DFT results

TiZrPb2O6 [Cm, no. 8] by optB88-vdW => cell volume 277.6 Å³, number of atoms in the cell 20
ScTi7As8 [Cm] by PET-MAD-S 1.6 (machine-learned potential) => cell volume (Z = 2) 566.8 Å³
Mo2Sn2N5F5 [Pm, no. 6] by GGA-PBEsol => cell volume 206.7 Å³, number of atoms in the cell 14, volume per atom 14.77 Å³
YSbO4 [Cmmm, no. 65] by PET-OMAD-S (machine-learned potential) => cell volume (Z = 2) 159.8 Å³
MgCdO2 [P6_3/mmc, no. 194] by PBEsol+U => cell volume (8 atoms) 124.6 Å³
SbP2 [P2_1/m, no. 11] by LDA => cell volume (Z = 2) 120.0 Å³, volume per atom 20.01 Å³
Al5Co4Fe [P4/mmm, no. 123] by SevenNet-0 (machine-learned potential) => cell volume 116.5 Å³, number of atoms in the cell 10
ZrNiF6 [Fm-3m, no. 225] by RPBE => cell volume 546.8 Å³, number of atoms in the cell 32
Mg2SiAl2 [P2/m] by GGA-PBEsol => cell volume (Z = 1) 89.08 Å³
Sn2GeSi [I-42d, no. 122] by r²SCAN => cell volume 447.4 Å³, number of formula units Z 4
TaWC2 [Pmm2, no. 25] by GGA-PBEsol => cell volume 43.10 Å³, number of atoms in the cell 4
MgFe3As2 [P4mm] by r²SCAN => cell volume 90.84 Å³, number of atoms in the cell 6, volume per atom 15.14 Å³
Pd2Pt3 [C2/m, no. 12] by MACE-MPA-0 (machine-learned potential) => cell volume (10 atoms) 155.0 Å³
MgPb5SeTe5 [P3m1, no. 156] by PET-OMAD-S (machine-learned potential) => cell volume (Z = 1) 374.7 Å³, volume per atom 31.22 Å³
hexagonal delafossite CuYO2 by TM => cell volume 122.6 Å³, number of atoms in the cell 8
Ta2Cr3 [I4/mmm] by SevenNet-0 (machine-learned potential) => cell volume (Z = 2) 141.7 Å³